DFT-r2SCAN run on Mg3Ru2CuSn3 (P-62m, #189) finished: real part ε1 of the complex permittivity for 633 nm light = 3.9, absorptive part ε2 of the complex permittivity for 633 nm light = 17
DFT-r2SCAN run on FeRhIrGa (F-43m, #216) finished: real part ε1 of the complex permittivity for 633 nm light = 15, absorptive part ε2 of the complex permittivity for 633 nm light = 25
DFT-r2SCAN run on V4AlSn (P4/mmm, #123) finished: real part ε1 of the complex permittivity for 633 nm light = 14, absorptive part ε2 of the complex permittivity for 633 nm light = 25
DFT-r2SCAN run on MgFeRuP2 (I-4m2, #119) finished: real part ε1 of the complex permittivity for 633 nm light = 3.2, absorptive part ε2 of the complex permittivity for 633 nm light = 15
DFT-r2SCAN run on Ca3Pd2Zn2P4 (P-3m1) finished: real part ε1 of the complex permittivity for 633 nm light = 9.2, absorptive part ε2 of the complex permittivity for 633 nm light = 8.6
DFT-r2SCAN run on CaCu2GaGe (Imm2, #44) finished: real part ε1 of the complex permittivity for 633 nm light = 2.0, absorptive part ε2 of the complex permittivity for 633 nm light = 14
DFT-r2SCAN run on Ca2Al3Sn (R-3m, #166) finished: real part ε1 of the complex permittivity for 633 nm light = -7.9, absorptive part ε2 of the complex permittivity for 633 nm light = 18
DFT-r2SCAN run on SrMgIn (P4/nmm, #129) finished: real part ε1 of the complex permittivity for 633 nm light = -10, absorptive part ε2 of the complex permittivity for 633 nm light = 23
DFT-r2SCAN run on C15 HfCo2 (Fd-3m) finished: real part ε1 of the complex permittivity for 633 nm light = -1.7, absorptive part ε2 of the complex permittivity for 633 nm light = 37
DFT-r2SCAN run on SrAg2AlS4 (I222, #23) finished: real part ε1 of the complex permittivity for 633 nm light = 3.6, absorptive part ε2 of the complex permittivity for 633 nm light = 2.2
DFT-r2SCAN run on MgZrNiRh (F-43m) finished: real part ε1 of the complex permittivity for 633 nm light = 4.6, absorptive part ε2 of the complex permittivity for 633 nm light = 13
DFT-r2SCAN run on LaCoAl (P21/c, #14) finished: real part ε1 of the complex permittivity for 633 nm light = 4.9, absorptive part ε2 of the complex permittivity for 633 nm light = 20